{"formula": "hafnon (HfO4Si)", "case": "Ti_Hf-V_Hf associate", "xc": "PBE0", "remark": "Ti_Hf–v_Hf(-4) may not be converged; v_Hf(-4) may not be converged", "binding energy for (Ti_Hf–V_Hf) (q = -4) from Ti_Hf (q = 0) + V_Hf (q = -4) (isolated defects minus complex) [eV]": 0.57}
{"formula": "monoclinic HfO2", "sg": "P21/c", "case": "Al_Hf-Ta_Hf associate", "xc": "HSE", "binding energy for EF at midgap (isolated defects minus complex) [eV]": 0.41, "binding energy for EF at the CBM (isolated defects minus complex) [eV]": -0.08, "binding energy for neutral pair from neutral constituents (isolated defects minus complex) [eV]": 4.13}
{"formula": "rutile GeO2", "sg": "P42/mnm", "case": "Sb_Ge-V_Ge associate", "xc": "r²SCAN", "remark": "the host may rearrange around Sb_Ge–v_Ge(+1); v_Ge(0) can rearrange into a lower defect; the host may rearrange around v_Ge(0); v_Ge can rearrange into a lower defect", "binding energy for (Sb_Ge–V_Ge) (q = +1) from Sb_Ge (q = +1) + V_Ge (q = 0) (isolated defects minus complex) [eV]": 0.58}
{"formula": "wurtzite OZn", "case": "Mg_Zn-N_O associate", "xc": "r²SCAN", "remark": "the host may rearrange around Mg_Zn–N_O(+3); the host may rearrange around N_O(+3)", "binding energy for (Mg_Zn–N_O) (q = +3) from Mg_Zn (q = 0) + N_O (q = +3) (isolated defects minus complex) [eV]": -0.14}